cubic Fe-Rh-In compound FeRh2In [Fm-3m, cubic] by r²SCAN -> unit cell volume (Z = 4) 239.0 Å³
Sn2Zn3SSe4 [R3m] by GGA-PBEsol -> cell volume (hexagonal axes) 623.2 Å³, number of atoms in the cell 30, volume per atom 20.77 Å³
orthorhombic Ag2 Hf1 Se1 Te2 [Cmc21, orthorhombic] by GGA-PBEsol -> conventional cell volume 590.1 Å³, number of formula units Z 4
tetragonal Mn-Ni-Al compound Mn2NiAl [I-4m2, tetragonal] by r²SCAN -> volume of the conventional unit cell 101.2 Å³, number of formula units Z 2
Ba7PdBi2O2 [I4/mmm] by r²SCAN+rVV10 -> cell volume V 814.1 Å³, number of formula units Z 2
C7H5N3S2 [P1] by PBE+D3 -> cell volume V (Z = 1) 229.7 Å³, volume per atom 13.51 Å³
VOs2Be [Fm-3m] by r²SCAN -> volume of the unit cell (16 atoms) 198.4 Å³, volume per atom 12.40 Å³
hexagonal Cd1 K1 O9 P3 [P-6c2, hexagonal] by r²SCAN -> unit-cell volume 406.8 Å³, number of atoms in the cell 28